First-principles data

Al3N2As (space group P3m1) (fixed Al3N2P cell) was studied in PBEsol, where its ρ0λ along c equals 29.96 10⁻¹⁶ Ω m².
Phosphorus incorporated on the sulfur sublattice (4-fold site) in Co9S8 (space group I4/mmm) (site fraction 1/16) was studied in PBE, where its a-axis lattice constant equals 6.922 Å, its c-axis lattice parameter equals 9.789 Å, its average distance from the dopant site to its 4 nearest neighbors equals 2.115 Å and its relative change in volume per atom equals 0.046 %.
Within AM05, the B2 AlRu(110) surface (film thickness 10.5 Å) is found to have a work function of 4.57 eV.
Within r2SCAN, SnNi3Mg2 (space group P6_3/mmc) is found to have a density of 6.40 g/cm3, an E_coh per atom of 3.66 eV atom⁻¹ and an electronic DOS g(EF) of 0.44 per eV per atom.
Within r2SCAN+rVV10, AuCs3Ge4 (space group Pmmn) is found to have a compression modulus of 21 GPa.
Hf2ZrC3 (space group Immm) was studied in PBEsol, where its theoretical band-gap energy equals 0.00 eV.
Within r2SCAN, CdAg2O4 (space group I4_1/a) is found to have a density of 7.52 g/cm3, a ΔE vs. competing phases of -17 meV atom⁻¹ and an E_coh per atom of 3.05 eV atom⁻¹.
Na3VSe4 (space group I-43m) was studied in PET-MAD-S 1.6 (machine-learned potential), where its formation energy equals -1.10 eV atom⁻¹.
Within r2SCAN+rVV10, AlSb2S4Cl (space group C2/m) is found to have a mean atomic volume of 22.0 Å3/atom.
Within r2SCAN, Sn7Mg12Ca2 (space group P-6) is found to have a mean atomic volume of 24.9 Å3/atom.
VO2 (space group P2_1/c) was studied in constrained RPA (on PBEsol's bands without spin), where its U_cRPA (frontier d bands) equals 3.0 eV, its on-site exchange interaction J of the frontier d bands in the constrained random-phase approximation equals 0.39 eV, its correlation strength U/W of the frontier d bands from constrained RPA equals 1.20 and its energy cost of moving an electron between two ions divided by the hopping broadening of its orbitals equals 1.62.
Within SevenNet-0 (machine-learned potential), VGeSi (space group I4mm) is found to have a compression modulus of 170 GPa.
Within PBEsol, AgLi (space group P4/mmm) is found to have a density of 6.362 g/cm3, a nearest-neighbor distance averaged over all atoms of 2.690 Å, a mean Li–neighbor distance (12 nearest neighbors) of 2.826 Å and a mean Ag–neighbor distance (12 nearest neighbors) of 2.826 Å. Experimentally, AgLi (CsCl type, Pm-3m) has a density of 5.99 g/cm³.
MoW3Se2Te6 (space group Pm) (-3% isotropic strain within the (001) plane) was studied in rev-vdW-DF2, where its theoretical band-gap energy equals 0.00 eV.
Within r2SCAN, rhombohedral In2ZnS4 (space group R3m) is found to have an ion-clamped dielectric constant (r²SCAN) of 6.83. Measurements on In2ZnS4 (layered) find an electronic permittivity of 6 (in the basal plane, 300 K, infrared).
Within r2SCAN, Ba2Mg3Cd (space group R-3m) is found to have a density of 3.87 g/cm3, a ΔE vs. competing phases of 29 meV atom⁻¹, an E_coh per atom of 1.86 eV atom⁻¹ and an electronic DOS g(EF) of 1.19 per eV per atom.